DFT results

r2SCAN meta-GGA predicts that cubic CaAu6In (Pm-3, no. 200) has a density of states at the Fermi energy including spin-orbit interaction of 0.29 per eV per atom.

r2SCAN+rVV10 gives trigonal NaCdInCl6 (P-31c, no. 163) a m_e* in the ab plane of 0.51 m0 and a m_e* along c of 0.53 m0.

r2SCAN meta-GGA predicts that orthorhombic Ca2PdAu3 (Pmm2, no. 25) has an unscreened intraband plasma energy of 5.03 eV, a lowest of the three principal unscreened plasma energies of 4.38 eV, an energy of the lowest plasmon mode of 8.39 eV, a solar absorptance of an opaque sample of 45 %, a VLT (10 nm film) of 42 % and a width of the hyperbolic frequency range of 0.00 eV.

DFT (PBEsol) predicts that BeZn2SSe2 (Imm2) has a direction-averaged hole mass m_h (harmonic mean) of 0.328 m0, a G_H of 36.07 GPa, a Young's modulus (Voigt–Reuss–Hill average) of 93.15 GPa, a Poisson's ratio (Voigt–Reuss–Hill average) of 0.291 and a longitudinal wave velocity of the polycrystalline aggregate of 5.108 km/s.

r2SCAN+rVV10 predicts that orthorhombic RbCuPaS3 (Cmcm, no. 63) has a largest sphere-integrated spin magnetisation of 0.92 μ_B.

r2SCAN+rVV10 gives rhombohedral Y4P2Te (R-3m, no. 166) a slope of ln(magnetic moment) vs. ln(volume) of -0.16 and a bulk modulus (K) of 67.6 GPa.

r2SCAN meta-GGA predicts that tetragonal LiPt2Ga (P4/mmm, no. 123) has a ρ of 14.17 g/cm³, a formation energy ΔE_cp relative to the most competing phases of 19 meV per atom, a cohesive energy of 4.71 eV atom⁻¹ and a DOS at the Fermi level of 0.22 per eV per atom.

r2SCAN meta-GGA gives rhombohedral Zn3Ti4N7 (R3, no. 146) (remark: the magnetic order is undecided) a total magnetic moment per atom of 0.07 μB per atom.

r2SCAN meta-GGA gives 10H-ZnS (absolute temperature 600 K) a lattice thermal conductivity (κ_l) along [100] of 12 W/m-K, a lattice thermal conductivity κ_l in the b direction of 12 W/m-K and a κ_ph ∥ c of 10 W/m-K.

HSE06 hybrid DFT predicts that the (100) orthorhombic InAl4P2As3 surface (Imm2, no. 44) (film thickness 4.0 Å) has a γ_surf of 0.64 J m-2.

r2SCAN meta-GGA predicts that orthorhombic Ta2Ru5As (Pbam, no. 55) has an orbital-resolved DOS at E_F for Ta 5d (eV⁻¹ per Ta atom) of 0.17, an orbital-resolved DOS at E_F for Ru 4d (eV⁻¹ per Ru atom) of 0.42, an orbital-resolved DOS at E_F for As 4s (eV⁻¹ per As atom) of 0.019 and an orbital-resolved DOS at E_F for As 4p (eV⁻¹ per As atom) of 0.061.

HSE06+SOC gives ZnS0.375Te0.625/Hg0.0625Mg0.9375Se on InP(001) a conduction band offset E_c(Hg0.0625Mg0.9375Se) − E_c(ZnS0.375Te0.625) of 0.000907 eV, a valence band offset E_v(ZnS0.375Te0.625) − E_v(Hg0.0625Mg0.9375Se) of 1.28 eV, a computed band gap of ZnS0.375Te0.625 of 1.85 eV and a computed band gap of Hg0.0625Mg0.9375Se of 3.13 eV.

r2SCAN+SOC predicts that orthorhombic BaLaCuTeSe2 (Cmcm, no. 63) has a valence-band spin splitting of 0.00 meV, an α (VB spin splitting) of 0.00 eV Å, an energy separation of the spin-split conduction bands of 0.00 meV and a k-linear conduction-band spin-splitting coefficient of 0.00 eV Å.

r2SCAN+U predicts that orthorhombic NaFe3O5 (Pnnm, no. 58) has a V_zz at the Na nucleus of -1.07 ×10²¹ V/m², a η of the EFG at Na of 0.91, a magnitude of the Na quadrupole coupling constant of 2.69 MHz and a frequency of the uppermost Na NQR line of 1.52 MHz.

r2SCAN+rVV10 predicts that monoclinic KNa3Ag2Sb2 (Pm, no. 6) has a ΔH_f of -0.42 eV atom⁻¹.

r2SCAN+U+rVV10 gives monoclinic Pb2V2O7 (P2_1/c, no. 14) a shear modulus of 23 GPa and a Young's modulus E of 60 GPa.